Calculated properties

Compound, Symmetry, Theory, Result
PtGe2O4, "P21/c, no. 14", rev-vdW-DF2, unit-cell volume 170.9 Å³; number of atoms in the cell 14
In3PAsSb, "Imm2, no. 44", MACE-MPA-0+D3(BJ) (machine-learned potential), unit cell volume (12 atoms) 355.3 Å³
cubic perovskite TiPbO3, -, PET-MAD-S 1.6 (machine-learned potential), unit cell volume 60.89 Å³; number of atoms in the cell 5
CsCaTbCl6, P312, r2SCAN+rVV10, volume of the unit cell 316.9 Å³; number of atoms in the cell 9
SiGe2, C2221, Tersoff (force field), volume of the unit cell (24 atoms) 491.5 Å³
Ni3VSi8, "Cmmm, no. 65", DFT (PBE), cell volume V (24 atoms) 334.1 Å³; volume per atom 13.92 Å³
Al2GaIn2Sb5, "Cm, no. 8", PET-MAD-S 1.6 (machine-learned potential), volume of the unit cell (20 atoms) 629.0 Å³
TiCsBr3, "P63/mmc, no. 194", DFT (PBE), unit cell volume 338.5 Å³; number of atoms in the cell 10
LiCaYMoO6, Pc, r2SCAN meta-GGA, unit cell volume 229.2 Å³; number of atoms in the cell 20
AlCo7, "Im-3m, no. 229", r2SCAN meta-GGA, volume of the conventional unit cell (Z = 2) 179.4 Å³; volume per atom 11.21 Å³
Hg3S2Te, "P3m1, no. 156", PET-OMAD-S (machine-learned potential), unit cell volume 169.2 Å³; number of atoms in the cell 6; volume per atom 28.19 Å³
NaCs2NF6, "Fm-3m, no. 225", r2SCAN meta-GGA, volume of the conventional unit cell 627.1 Å³; number of atoms in the cell 40
Mg4KP3, "R-3m, no. 166", PBEsol+D3, conventional cell volume (hexagonal axes) 545.1 Å³; number of atoms in the cell 24
In4PNSb2, Amm2, SCAN+rVV10, volume of the conventional unit cell (16 atoms) 424.2 Å³
CuNi2Mn, "Cmmm, no. 65", DFT-LDA, unit cell volume 84.31 Å³; number of formula units Z 2
ZrVC2, "P4/nmm, no. 129", SevenNet-l3i5 (machine-learned potential), cell volume V (8 atoms) 89.78 Å³; volume per atom 11.22 Å³
MoNb7, "I4/mmm, no. 139", DFT (PBEsol), unit-cell volume (Z = 2) 274.7 Å³
Ge6TiTe8, "R-3, no. 148", rev-vdW-DF2, unit cell volume (hexagonal axes) 1352 Å³; number of atoms in the cell 45; volume per atom 30.05 Å³
LiBH3, "C2/m, no. 12", r2SCAN+rVV10, cell volume V 142.8 Å³; number of atoms in the cell 20
Al2BiLaO6, "R32, no. 155", SevenNet-0 (machine-learned potential), unit cell volume (hexagonal axes) 332.5 Å³; number of atoms in the cell 30; volume per atom 11.08 Å³
MgCdSe2, "P3m1, no. 156", PBEsol+D3(BJ), cell volume (4 atoms) 105.7 Å³
Sc4Ru, I4/m, r2SCAN meta-GGA, unit cell volume (Z = 2) 217.3 Å³
Pd5Ag2Si3, P4/mmm, r2SCAN meta-GGA, volume of the unit cell 159.3 Å³; number of formula units Z 1
Nb2LiNaS4, "P-3m1, no. 164", r2SCAN meta-GGA, unit cell volume 134.9 Å³; number of atoms in the cell 8
MoP, P-6m2, DFT-LDA, conventional cell volume (2 atoms) 27.85 Å³; volume per atom 13.93 Å³
ZrMoN2, P-6, PW91, unit cell volume 143.2 Å³; number of atoms in the cell 12
GaFe3Mn6, "I41md, no. 109", r2SCAN meta-GGA, volume of the unit cell (40 atoms) 534.0 Å³
In9NiCoK, "P-6m2, no. 187", DFT (PBE), unit cell volume 295.8 Å³; number of atoms in the cell 12; volume per atom 24.65 Å³
V2Ni3Li4Sb3O16, "Cm, no. 8", r2SCAN+U, conventional cell volume (56 atoms) 602.0 Å³
PdGaSn, F-43m, MS-B86bl, unit-cell volume (Z = 4) 239.4 Å³
GaInZn2, "P4/mmm, no. 123", DFT-LDA, cell volume (4 atoms) 69.37 Å³; volume per atom 17.34 Å³
MnRb2Cl6, "Fm-3m, no. 225", r2SCAN meta-GGA, conventional cell volume (36 atoms) 972.0 Å³